Calculated properties

Compound  Symmetry  Functional  Result
CaBi2Se4  R-3m  r2SCAN+rVV10  elastic constant (C11) 86.2 GPa; elastic constant (C12) 24.4 GPa; elastic constant (C13) 21.3 GPa; elastic constant (C33) 42.0 GPa; elastic constant (C44) 21.2 GPa; elastic constant (C14) 9.8 GPa
Ni2AuGe4  R-3m  r2SCAN  elastic constant (C11) 177 GPa; elastic constant (C12) 103 GPa; elastic constant (C13) 74.8 GPa; elastic constant (C33) 238 GPa; elastic constant (C44) 30.7 GPa; elastic constant (C14) -8.0 GPa
Sc2GaB2  Cmmm  r2SCAN  elastic constant (C11) 336 GPa; elastic constant (C12) 58.1 GPa; elastic constant (C13) 63.4 GPa; elastic constant (C22) 176 GPa; elastic constant (C23) 94.1 GPa; elastic constant (C33) 232 GPa
CaV2O6  C2/m  r2SCAN  elastic constant (C11) 38.2 GPa; elastic constant (C12) 8.3 GPa; elastic constant (C13) 21.4 GPa; elastic constant (C22) 185 GPa; elastic constant (C23) 40.1 GPa; elastic constant (C33) 69.7 GPa
VCrRuSi  F-43m  r2SCAN  elastic constant (C11) 356 GPa; elastic constant (C12) 172 GPa; elastic constant (C44) 137 GPa
C27H34N6RuSi3  R3  r2SCAN+rVV10  elastic constant (C15) 0.2 GPa
Mg4NiIrIn2  P-6m2  r2SCAN  elastic constant (C11) 146 GPa; elastic constant (C12) 94.8 GPa; elastic constant (C13) 38.6 GPa; elastic constant (C33) 122 GPa; elastic constant (C44) 25.3 GPa
MnPdAu  Cm  r2SCAN  elastic constant (C46) -5.3 GPa